Computed values

Ni₂Pd₃Cu (space group C2/m, monoclinic) / PBEsol+DMFT at 600 K with a fixed double counting, paramagnetic / PM-state E_gap (DMFT) 0.0 eV / m*/m_band (DMFT) 2.05 / electronic specific heat coefficient γ per formula unit from dynamical mean-field theory 65.0 mJ/(mol K²) / largest instantaneous local magnetic moment along one axis from DMFT 1.06 μB / largest long-time local moment (z component, paramagnetic DMFT) 0.64 μB
Mn3V2O8 (space group Cmce), double counting: following, bands: pbesol, kelvin: 600 / PBEsol+DMFT at 600 K with no U on the anions, paramagnetic / PM-state E_gap (DMFT) 2.46 eV / largest long-time local moment (z component, paramagnetic DMFT) 4.74 μB / largest instantaneous local magnetic moment along one axis from DMFT 4.76 μB
pyroxene CaCoGe₂O₆, double counting: following, bands: pbesol, kelvin: 600 / PBEsol+DMFT at 600 K with no U on the anions, paramagnetic / PM-state E_gap (DMFT) 1.56 eV / largest long-time local moment (z component, paramagnetic DMFT) 2.83 μB / largest instantaneous local magnetic moment along one axis from DMFT 2.86 μB
TlOsO₃ (space group R3̄, rhombohedral), double counting: following, kelvin: 600 / r2SCAN+DMFT at 600 K, paramagnetic / PM-state E_gap (DMFT) 0.0 eV
Heusler Co₂TiAl (space group Fm3̄m, cubic) / PBEsol+DMFT at 600 K with a fixed double counting, paramagnetic / PM-state E_gap (DMFT) 0.0 eV / m*/m_band (DMFT) 1.71 / electronic specific heat coefficient γ per formula unit from dynamical mean-field theory 19.6 mJ/(mol K²) / largest instantaneous local magnetic moment along one axis from DMFT 1.58 μB / DMFT persistent local moment 0.37 μB
Fe₁₃Pt₃ (space group Amm2, orthorhombic) / r2SCAN+DMFT at 600 K with a fixed double counting, paramagnetic / PM-state E_gap (DMFT) 0.0 eV / largest instantaneous local magnetic moment along one axis from DMFT 2.60 μB / largest long-time local moment (z component, paramagnetic DMFT) 2.26 μB
V₂InC (space group P6₃/mmc, hexagonal) / r2SCAN+DMFT at 600 K with a fixed double counting, paramagnetic / PM-state E_gap (DMFT) 0.0 eV / m*/m_band (DMFT) 1.20 / electronic specific heat coefficient γ per formula unit from dynamical mean-field theory 6.6 mJ/(mol K²) / largest instantaneous local magnetic moment along one axis from DMFT 1.80 μB / largest long-time local moment (z component, paramagnetic DMFT) 0.20 μB
Nb₂Cr₂C₃ (space group C2/m, monoclinic) / PBEsol+DMFT at 600 K with a fixed double counting, paramagnetic / PM-state E_gap (DMFT) 0.0 eV / m*/m_band (DMFT) 1.31 / electronic specific heat coefficient γ per formula unit from dynamical mean-field theory 12.7 mJ/(mol K²) / DMFT instantaneous local magnetic moment 1.94 μB / DMFT persistent local moment 0.34 μB
Fe₃GaSi₂ (space group P6/mmm, hexagonal) / r2SCAN+DMFT at 600 K with a fixed double counting, paramagnetic / PM-state E_gap (DMFT) 0.0 eV / largest instantaneous local magnetic moment along one axis from DMFT 1.87 μB / DMFT persistent local moment 0.95 μB
Ti₅Te₆ (space group C2/m, monoclinic), double counting: fixed, bands: r2scan, kelvin: 600 / r2SCAN+DMFT at 600 K with a fixed double counting, paramagnetic / PM-state E_gap (DMFT) 0.0 eV / largest long-time local moment (z component, paramagnetic DMFT) 0.76 μB / largest instantaneous local magnetic moment along one axis from DMFT 1.73 μB
VCr₃ (space group Fm3̄m, cubic), double counting: fixed, bands: r2scan, kelvin: 600 / r2SCAN+DMFT at 600 K with a fixed double counting, paramagnetic / PM-state E_gap (DMFT) 0.0 eV / m*/m_band (DMFT) 1.23 / electronic specific heat coefficient γ per formula unit from dynamical mean-field theory 6.7 mJ/(mol K²) / DMFT persistent local moment 0.12 μB / DMFT instantaneous local magnetic moment 1.964 μB
Sc₂Fe₃Ru (space group P6₃/mmc, hexagonal), double counting: fixed, bands: r2scan, kelvin: 600 / r2SCAN+DMFT at 600 K with a fixed double counting, paramagnetic / PM-state E_gap (DMFT) 0.0 eV / largest long-time local moment (z component, paramagnetic DMFT) 1.00 μB / largest instantaneous local magnetic moment along one axis from DMFT 2.04 μB
K₃SrNb₂Mo₂O₁₂ (space group C2/c, monoclinic), double counting: following, bands: r2scan, kelvin: 600 / r2SCAN+DMFT at 600 K, paramagnetic / PM-state E_gap (DMFT) 0.0 eV / m*/m_band (DMFT) 1.43 / electronic specific heat coefficient γ per formula unit from dynamical mean-field theory 21.5 mJ/(mol K²) / largest long-time local moment (z component, paramagnetic DMFT) 0.44 μB / largest instantaneous local magnetic moment along one axis from DMFT 1.68 μB
SrVO₃ (space group P6₃/mmc, hexagonal), double counting: following, bands: r2scan, kelvin: 600 / r2SCAN+DMFT at 600 K, paramagnetic / PM-state E_gap (DMFT) 0.0 eV
YCr₂Si₂ (space group I4/mmm, tetragonal), double counting: fixed, bands: pbesol, kelvin: 600 / PBEsol+DMFT at 600 K with a fixed double counting, paramagnetic / PM-state E_gap (DMFT) 0.0 eV / DMFT persistent local moment 2.72 μB / DMFT instantaneous local magnetic moment 3.21 μB
CaCrC (space group P6₃/mmc, hexagonal), double counting: fixed, bands: pbesol, kelvin: 600 / PBEsol+DMFT at 600 K with a fixed double counting, paramagnetic / PM-state E_gap (DMFT) 0.0 eV / largest long-time local moment (z component, paramagnetic DMFT) 1.54 μB / largest instantaneous local magnetic moment along one axis from DMFT 2.33 μB
Ni21B6Sb2 (space group Fm-3m) / r2SCAN+DMFT at 600 K with a fixed double counting, paramagnetic / PM-state E_gap (DMFT) 0.0 eV / m*/m_band (DMFT) 1.47 / electronic specific heat coefficient γ per formula unit from dynamical mean-field theory 70.6 mJ/(mol K²) / largest instantaneous local magnetic moment along one axis from DMFT 1.01 μB / largest long-time local moment (z component, paramagnetic DMFT) 0.29 μB
Hf₅NbC₆ (space group C2/m, monoclinic) / r2SCAN+DMFT at 600 K with a fixed double counting, paramagnetic / PM-state E_gap (DMFT) 0.0 eV / m*/m_band (DMFT) 1.01 / electronic specific heat coefficient γ per formula unit from dynamical mean-field theory 5.0 mJ/(mol K²) / DMFT instantaneous local magnetic moment 1.628 μB / DMFT persistent local moment 0.00 μB
Zr₆MnRu₃Al₂O₂ (space group P4mm, tetragonal) / PBEsol+DMFT at 600 K with a fixed double counting, paramagnetic / PM-state E_gap (DMFT) 0.0 eV / DMFT instantaneous local magnetic moment 3.26 μB / DMFT persistent local moment 2.92 μB
MnO₃ (space group Ama2, orthorhombic), double counting: following, bands: pbesol, kelvin: 600 / PBEsol+DMFT at 600 K, paramagnetic / PM-state E_gap (DMFT) 0.0 eV / m*/m_band (DMFT) 1.78 / electronic specific heat coefficient γ per formula unit from dynamical mean-field theory 7.9 mJ/(mol K²) / largest long-time local moment (z component, paramagnetic DMFT) 0.51 μB / largest instantaneous local magnetic moment along one axis from DMFT 1.83 μB
Nb₂Co (space group I4/mcm, tetragonal) / r2SCAN+DMFT at 600 K with a fixed double counting, paramagnetic / PM-state E_gap (DMFT) 0.0 eV / m*/m_band (DMFT) 1.12 / electronic specific heat coefficient γ per formula unit from dynamical mean-field theory 6.2 mJ/(mol K²) / largest instantaneous local magnetic moment along one axis from DMFT 1.72 μB / largest long-time local moment (z component, paramagnetic DMFT) 0.08 μB
Ti2MnFe3 (space group R-3m), double counting: fixed, bands: pbesol, kelvin: 600 / PBEsol+DMFT at 600 K with a fixed double counting, paramagnetic / PM-state E_gap (DMFT) 0.0 eV / m*/m_band (DMFT) 2.02 / electronic specific heat coefficient γ per formula unit from dynamical mean-field theory 42.3 mJ/(mol K²) / largest long-time local moment (z component, paramagnetic DMFT) 1.20 μB / largest instantaneous local magnetic moment along one axis from DMFT 2.39 μB
Mn₂IrPd₅ (space group P4/mmm, tetragonal), double counting: fixed, bands: r2scan, kelvin: 600 / r2SCAN+DMFT at 600 K with a fixed double counting, paramagnetic / PM-state E_gap (DMFT) 0.0 eV / largest long-time local moment (z component, paramagnetic DMFT) 4.08 μB / largest instantaneous local magnetic moment along one axis from DMFT 4.16 μB
Sr₅Mn₂N₆ (space group C2/c, monoclinic) / r2SCAN+DMFT at 600 K with a fixed double counting, paramagnetic / PM-state E_gap (DMFT) 0.0 eV / largest instantaneous local magnetic moment along one axis from DMFT 2.44 μB / largest long-time local moment (z component, paramagnetic DMFT) 1.85 μB
Mn₂VGe (space group Fm3̄m, cubic) / PBEsol+DMFT at 600 K with a fixed double counting, paramagnetic / PM-state E_gap (DMFT) 0.0 eV / m*/m_band (DMFT) 2.22 / electronic specific heat coefficient γ per formula unit from dynamical mean-field theory 25.7 mJ/(mol K²) / largest instantaneous local magnetic moment along one axis from DMFT 2.32 μB / DMFT persistent local moment 1.06 μB
Mo₂Mn₄Al₃C₃ (space group Cmcm, orthorhombic), double counting: fixed, bands: r2scan, kelvin: 600 / r2SCAN+DMFT at 600 K with a fixed double counting, paramagnetic / PM-state E_gap (DMFT) 0.0 eV / largest long-time local moment (z component, paramagnetic DMFT) 0.95 μB / largest instantaneous local magnetic moment along one axis from DMFT 2.16 μB
HfVMo (space group Imma, orthorhombic) / PBEsol+DMFT at 600 K with a fixed double counting, paramagnetic / PM-state E_gap (DMFT) 0.0 eV / m*/m_band (DMFT) 1.20 / electronic specific heat coefficient γ per formula unit from dynamical mean-field theory 10.0 mJ/(mol K²) / largest instantaneous local magnetic moment along one axis from DMFT 1.88 μB / largest long-time local moment (z component, paramagnetic DMFT) 0.30 μB
quaternary Heusler MnFeCoGa / r2SCAN+DMFT at 600 K with a fixed double counting, paramagnetic / PM-state E_gap (DMFT) 0.0 eV / largest instantaneous local magnetic moment along one axis from DMFT 3.30 μB / largest long-time local moment (z component, paramagnetic DMFT) 3.02 μB
BaCo₂N₂ (space group I4/mcm, tetragonal), double counting: fixed, bands: pbesol, kelvin: 600 / PBEsol+DMFT at 600 K with a fixed double counting, paramagnetic / PM-state E_gap (DMFT) 0.0 eV / largest long-time local moment (z component, paramagnetic DMFT) 0.12 μB / largest instantaneous local magnetic moment along one axis from DMFT 1.52 μB